Simulation summary

Compound	Symmetry	System	Functional	Remark	Result
orthorhombic barium calcium magnesium selenide BaCa₂MgSe₄	Cmcm, no. 63	iodine substitutional on selenium (ISe) (next to 4 Ca), 1 in every 16 substituted	AM05	doubtful: it includes the strain energy of another functional's geometry	substitution energy 1.12 eV
tetragonal gold aluminum selenide AuAlSe₂	P4₂/m, no. 84	hole-type charge carriers	r2SCAN + SOC	-	highest power factor over relaxation time (300 K) 7.8 ×10¹⁰ W/(m K² s); highest power factor over relaxation time (600 K) 18 ×10¹⁰ W/(m K² s); highest power factor over relaxation time (900 K) 26 ×10¹⁰ W/(m K² s)
tetragonal In-Bi compound In₂Bi	I4/mmm, no. 139	-	r2SCAN+rVV10	-	states at the Fermi level per eV per atom of its element (In 5s) 0.14; states at the Fermi level per eV per atom of its element (In 5p) 0.28; states at the Fermi level per eV per atom of its element (Bi 6s) 0.037; states at the Fermi level per eV per atom of its element (Bi 6p) 0.55
tetragonal magnesium iridium silicide Mg₂Ir₂Si	P4/mbm, no. 127	-	DFT (r2SCAN)	-	interband ε2 (0.5 eV) 23; interband ε2 (0.75 eV) 13; interband ε2 (1 eV) 6.8; interband ε2 (1.25 eV) 4.5; interband ε2 (1.5 eV) 4.3; interband ε2 (2 eV) 9.9